K<sub>3</sub>AuSe<sub>2</sub> (R-3c) was studied in r2SCAN+rVV10, where its unit cell volume (hexagonal axes, Z = 6) equals 1223 Å³ and its volume per atom equals 33.96 Å³.
Within r2SCAN+rVV10, Cu<sub>2</sub>HgRuSe<sub>4</sub> (P2<sub>1</sub>) is found to have a unit cell volume of 1563 Å³, a number of formula units Z of 10 and a volume per atom of 19.54 Å³.
KHg<sub>2</sub> (P6/mmm) was studied in r2SCAN, where its unit cell volume (3 atoms) equals 93.12 Å³.
ordered BCl<sub>1.5</sub>I<sub>1.5</sub> (P-6) was studied in optPBE-vdW, where its unit cell volume equals 289.2 Å³ and its number of atoms in the cell equals 8.
Within PET-OMAD-S (machine-learned potential), In<sub>2</sub>AlP<sub>2</sub>Sb (Imm2) is found to have a unit cell volume (12 atoms) of 316.7 Å³.
Within PBE, Ti<sub>2</sub>CrN<sub>3</sub> (Immm) is found to have a unit cell volume of 111.9 Å³ and a number of formula units Z of 2.
Within r2SCAN+rVV10, La<sub>3</sub>SnO (Imm2) is found to have a unit cell volume of 278.8 Å³, a number of atoms in the cell of 10 and a volume per atom of 27.88 Å³.
Within PET-OMAD-S (machine-learned potential), TiMoGe<sub>2</sub> (P-6m2) is found to have a unit cell volume of 62.81 Å³, a number of atoms in the cell of 4 and a volume per atom of 15.70 Å³.
Within PET-OMAD-S+D3(BJ) (machine-learned potential), Mg2STe (P-4m2) is found to have a unit cell volume (4 atoms) of 106.0 Å³.
Within PBE, Ru<sub>2</sub>Al<sub>3</sub> (I4/mmm) is found to have a unit cell volume (Z = 2) of 138.1 Å³ and a volume per atom of 13.81 Å³.
Ca<sub>16</sub>HfSi<sub>7</sub>O<sub>32</sub> (Pm) was studied in PBE0, where its unit cell volume (Z = 1) equals 785.1 Å³.
La<sub>2</sub>Zr<sub>2</sub>O<sub>5</sub>Te<sub>2</sub> (I4/mmm) was studied in PBEsol, where its unit cell volume equals 437.1 Å³ and its number of atoms in the cell equals 22.
Within PET-OMat-S (machine-learned potential), V<sub>2</sub>Se<sub>5</sub> (Pbam) is found to have a unit cell volume of 334.0 Å³ and a number of formula units Z of 2.
Within r2SCAN+SOC, AuLiCuPSe<sub>4</sub> (I-4) is found to have a unit cell volume of 355.0 Å³, a number of atoms in the cell of 16 and a volume per atom of 22.18 Å³.
CuCl<sub>2</sub> (P4/mmm) was studied in PBE+D3(BJ), where its unit cell volume (Z = 1) equals 74.73 Å³ and its volume per atom equals 24.91 Å³.
Within PET-MAD-S 1.6 (machine-learned potential), Nb2WMo (Cmm2) is found to have a unit cell volume (8 atoms) of 135.7 Å³.